Computed values

According to PBEsol, RhCo<sub>2</sub>Ir<sub>9</sub> intermetallic (P4/mmm) has a ρ of 20.11 g/cc, a mean nearest-neighbour (NN) spacing of 2.650 Å, an a-axis lattice constant of 3.774 Å, a length of lattice vector c of 11.31 Å and an average Ir-site bond length (12 nearest neighbors) of 2.668 Å.
At the r2SCAN+rVV10 level, Sr<sub>2</sub>AlGe<sub>3</sub> (strontium aluminum germanide) (Pnma) shows a ρ of 4.59 g/cc, an E<sub>hull</sub> (compound itself excluded from the hull) of 9 meV atom⁻¹, a cohesive energy E<sub>c</sub> of 3.90 eV per atom and a N(E<sub>F</sub>) of 0.22 per eV per atom.
According to r²SCAN, amorphous Fe<sub>73</sub>Al<sub>18</sub>Ta<sub>9</sub> (remark: a learned potential made the glass) has a mass density of 7.948 g/cc, an average number of nearest neighbors per atom of 12.525, an average bond length of 2.640 Å and a formation energy per atom of 0.035 eV per atom.
At the r2SCAN+rVV10 level, HgP<sub>2</sub> (mercury phosphide) (Pna2<sub>1</sub>) shows a ρ of 6.40 g/cc, an E<sub>hull</sub> (compound itself excluded from the hull) of 3 meV atom⁻¹ and a cohesive energy E<sub>c</sub> of 2.61 eV per atom.
According to r²SCAN, MgYAuGa (F-43m) (+2% uniaxial strain along [110]) has a ρ of 7.692 g/cc, a mean nearest-neighbour (NN) spacing of 2.956 Å, a minimum first-shell coordination distance d<sub>min</sub> of Y of 2.974 Å, a d<sub>max</sub> from Y to its first coordination shell of 3.000 Å and a ⟨ε<sub>⊥</sub>⟩ of -0.599 %.
At the PBEsol level, Fe<sub>7</sub>InN<sub>2</sub> (iron indium nitride) (P4/mmm) shows a ρ of 8.240 g/cc, a mean nearest-neighbour (NN) spacing of 2.026 Å, an a-axis lattice constant of 3.807 Å, a length of lattice vector c of 7.422 Å and an average distance from the Fe site to its first coordination shell of 2.243 Å.
At the r2SCAN+rVV10 level, amorphous Se<sub>49</sub>Sb<sub>21</sub>Ga<sub>20</sub>Te<sub>10</sub> (remark: a learned potential made the glass) shows a mass density of 5.069 g/cc, a Young's modulus of elasticity of 24.693 GPa, an average number of nearest neighbors per atom of 2.880, an average bond length of 2.573 Å and a formation energy per atom of -0.359 eV per atom.
According to r²SCAN, amorphous Fe59B35Ga6 (remark: a learned potential made the glass) has a mass density of 7.02 g/cc.
At the r2SCAN+U level, CuFeSc<sub>2</sub>O<sub>5</sub> (copper iron scandium oxide) (Pna2<sub>1</sub>) shows a ρ of 4.66 g/cc and an E<sub>hull</sub> (compound itself excluded from the hull) of 107 meV atom⁻¹.
According to r²SCAN, InGaTeO<sub>6</sub> (P321) has a ρ of 6.64 g/cc, an E<sub>hull</sub> (compound itself excluded from the hull) of -1 meV atom⁻¹ and a cohesive energy E<sub>c</sub> of 4.36 eV per atom.
According to r2SCAN+rVV10, amorphous Se<sub>50</sub>Sb<sub>35</sub>Ge<sub>15</sub> (remark: a learned potential made the glass) has a mass density of 5.19 g/cc.
At the r2SCAN+rVV10 level, Fe2SeS2 (P1) shows a ρ of 4.25 g/cc, an E<sub>hull</sub> (compound itself excluded from the hull) of 117 meV atom⁻¹, a cohesive energy E<sub>c</sub> of 4.13 eV per atom and a N(E<sub>F</sub>) of 0.21 per eV per atom.
At the r²SCAN level, Zn<sub>2</sub>Hg<sub>4</sub>Se<sub>3</sub>S<sub>3</sub> (P1) shows a ρ of 6.944 g/cc, a mean nearest-neighbour (NN) spacing of 2.444 Å, an a-axis lattice constant of 6.755 Å, a b of 7.178 Å, a length of lattice vector c of 7.189 Å and an average Zn-site bond length (4 nearest neighbors) of 2.385 Å.
At the r²SCAN level, FeCo8 (I4/mmm) shows a ρ of 8.88 g/cc, an E<sub>hull</sub> (compound itself excluded from the hull) of 44 meV atom⁻¹, a cohesive energy E<sub>c</sub> of 4.73 eV per atom and a N(E<sub>F</sub>) of 0.72 per eV per atom.
According to r²SCAN, Sc<sub>4</sub>GaTe (scandium gallium telluride) (Pnma) has a ρ of 4.68 g/cc, an E<sub>hull</sub> (compound itself excluded from the hull) of 16 meV atom⁻¹, a cohesive energy E<sub>c</sub> of 4.27 eV per atom and a N(E<sub>F</sub>) of 0.60 per eV per atom.
According to r²SCAN, Na3YBr6 (P21/c) has a ρ of 3.58 g/cc, an E<sub>hull</sub> (compound itself excluded from the hull) of 11 meV atom⁻¹ and a cohesive energy E<sub>c</sub> of 3.47 eV per atom.
At the r2SCAN+rVV10 level, amorphous Te<sub>62</sub>Ga<sub>26</sub>Ge<sub>12</sub> (remark: a learned potential made the glass) shows a mass density of 5.33 g/cc.
According to r²SCAN, ZnSiO<sub>2</sub> (P1) has a ρ of 3.45 g/cc, an E<sub>hull</sub> (compound itself excluded from the hull) of 39 meV atom⁻¹, a cohesive energy E<sub>c</sub> of 5.18 eV per atom and a N(E<sub>F</sub>) of 0.05 per eV per atom.
According to r²SCAN, V<sub>2</sub>FeIr intermetallic (Pmmm) has a ρ of 10.95 g/cc, an E<sub>hull</sub> (compound itself excluded from the hull) of 31 meV atom⁻¹, a cohesive energy E<sub>c</sub> of 5.69 eV per atom and a N(E<sub>F</sub>) of 0.45 per eV per atom.
According to r2SCAN+rVV10, amorphous As5Se68S27 (remark: a learned potential made the glass) has a mass density of 3.66 g/cc.
According to r2SCAN+rVV10, amorphous S<sub>80</sub>As<sub>12</sub>Ge<sub>8</sub> (remark: a learned potential made the glass) has a mass density of 2.499 g/cc, a Young's modulus of elasticity of 10.972 GPa, an average number of nearest neighbors per atom of 2.280, an average bond length of 2.181 Å and a formation energy per atom of -0.050 eV per atom.
According to r²SCAN, Ti<sub>5</sub>Ru intermetallic (P4/mmm) has a ρ of 5.75 g/cc, an E<sub>hull</sub> (compound itself excluded from the hull) of 56 meV atom⁻¹, a cohesive energy E<sub>c</sub> of 5.19 eV per atom and a N(E<sub>F</sub>) of 1.03 per eV per atom.
At the r²SCAN level, SnNb<sub>2</sub>WO<sub>8</sub> (tin niobium tungsten oxide) (Amm2) shows a ρ of 6.39 g/cc and a cohesive energy E<sub>c</sub> of 6.22 eV per atom.
At the r2SCAN+rVV10 level, amorphous In81Zn19 oxide (remark: a learned potential made the glass) shows a mass density of 6.741 g/cc, a Young's modulus of elasticity of 110.844 GPa, an average cation CN of 5.389, an average bond length of 2.139 Å and a formation energy per atom of -1.743 eV per atom.
At the HSE06 level, BiMoN<sub>3</sub> (bismuth molybdenum nitride) (Cmcm) shows a ρ of 7.954 g/cc, a mean nearest-neighbour (NN) spacing of 1.913 Å, an a-axis lattice constant of 3.504 Å, a b of 13.46 Å, a length of lattice vector c of 6.145 Å and an average Bi-site bond length (7 nearest neighbors) of 2.544 Å.
At the r²SCAN level, LaCrO3 (Pnma) shows a ρ of 6.76 g/cc, an E<sub>hull</sub> (compound itself excluded from the hull) of -128 meV atom⁻¹ and a cohesive energy E<sub>c</sub> of 6.37 eV per atom. As measured, LaCrO3 (Pnma) has a density of 6.65 g/cm³ (theoretical full density).
At the r²SCAN level, Re<sub>2</sub>CoZn intermetallic (P4mm) shows a ρ of 15.16 g/cc, a mean nearest-neighbour (NN) spacing of 2.539 Å, an a-axis lattice constant of 3.029 Å, a length of lattice vector c of 5.933 Å and an average distance from the Re site to its first coordination shell of 2.728 Å.
At the r²SCAN level, SmPt2Ge2 (P4/nmm) shows a ρ of 12.17 g/cc, an E<sub>hull</sub> (compound itself excluded from the hull) of 13 meV atom⁻¹ and a N(E<sub>F</sub>) of 0.49 per eV per atom.
According to r2SCAN+rVV10, amorphous Ga<sub>2</sub>O<sub>3</sub>-In<sub>2</sub>O<sub>3</sub>-Al<sub>2</sub>O<sub>3</sub>-SnO<sub>2</sub> (27.8 mol% In<sub>2</sub>O<sub>3</sub>, 14.8 mol% SnO<sub>2</sub> and 10.2 mol% Al<sub>2</sub>O<sub>3</sub>, balance Ga<sub>2</sub>O<sub>3</sub>) (remark: a learned potential made the glass) has a mass density of 5.761 g/cc, a Young's modulus of elasticity of 128.273 GPa, an average cation CN of 5.064, an average bond length of 1.991 Å and a formation energy per atom of -2.053 eV per atom.
At the r²SCAN level, Na<sub>3</sub>FeO<sub>3</sub> (sodium iron oxide) (P2<sub>1</sub>/c) shows a ρ of 3.06 g/cc, an E<sub>hull</sub> (compound itself excluded from the hull) of -10 meV atom⁻¹ and a cohesive energy E<sub>c</sub> of 4.02 eV per atom.
According to r²SCAN, AgPdO<sub>2</sub> (silver palladium oxide) (P2/m) has a ρ of 7.75 g/cc, an E<sub>hull</sub> (compound itself excluded from the hull) of -26 meV atom⁻¹ and a cohesive energy E<sub>c</sub> of 3.60 eV per atom.
At the r²SCAN level, La<sub>2</sub>O (lanthanum oxide) (Fd-3m) shows a ρ of 6.31 g/cc, an E<sub>hull</sub> (compound itself excluded from the hull) of 144 meV atom⁻¹, a cohesive energy E<sub>c</sub> of 5.47 eV per atom and a N(E<sub>F</sub>) of 0.45 per eV per atom.